Calculated properties

compound	space group	case	method	remark	E_surf [J m⁻²]
K5Ti6Te12(001) slab	Cm, monoclinic	-	r²SCAN+rVV10	-	0.35
Sc4Ag2InAl	R-3m	(10-10) surface, 5.6 Å film	PET-OMat-S (machine-learned potential)	-	1.16
WMoIrAg(010) slab	Pmm2, orthorhombic	20.2 Å film	PBEsol	-	2.32
CaNiIn5	P4/mmm	(113) surface, no spin	r²SCAN	-	0.68
MgPdSn(01-15) slab	R-3m, rhombohedral	-	r²SCAN	-	1.02
CsRb4Br5(110) slab	I4/mmm, tetragonal	3.5 Å film	vdW-DF-C09	doubtful: it includes the strain energy of another functional's geometry	0.21
CoPS(110) slab	P21/c, monoclinic	11.3 Å film	r²SCAN+rVV10	-	2.11
pyrite-type ZnSe2(201) slab	Pa-3, cubic	-	r²SCAN	-	0.34
BaSrZrSnO6(110) slab	F-43m, cubic	-	r²SCAN	-	1.39
BiO2(111) slab	C2/c, monoclinic	-	r²SCAN	-	0.90
WCr2(102) slab	I4/mmm, tetragonal	-	r²SCAN	-	3.17
Cu6AgAu5(40-1) slab	C2/m, monoclinic	-	r²SCAN	-	1.13
LaYb3S6(10-2) slab	P21/m, monoclinic	La termination above S	r²SCAN+rVV10	-	0.80
In7Ge2P7(10-14) slab	R3m, rhombohedral	-	r²SCAN+rVV10	-	0.83
Ti5Si3B(10-10) slab	P63/mcm, hexagonal	Si termination above Ti	r²SCAN	-	2.08
GdAlO3(121) slab	Imma, orthorhombic	2 O termination above O	r²SCAN	-	1.53
HfTi3N2(102) slab	Amm2, orthorhombic	-	PBEsol	-	2.52
Nb5N6(11-22) slab	P63/mcm, hexagonal	-	r²SCAN	-	2.15
rhombohedral LaOF(0001) slab	-	-	r²SCAN	-	0.42
CsRbPdSe2(010) slab	Imm2, orthorhombic	19.0 Å film	TM	doubtful: it includes the strain energy of another functional's geometry	0.45
KBaYMoO6(311) slab	F-43m, cubic	-	r²SCAN	may be polar	1.24
In2SiPo(102) slab	I-42d, tetragonal	-	r²SCAN+rVV10	-	0.63
ZnInGa	C2/m	(001) surface, 6.0 Å film	HSE06	doubtful: it includes the strain energy of another functional's geometry	0.69
Zr2TaNb2Mn6Fe2Al2(211) slab	I-4, tetragonal	-	r²SCAN	-	2.14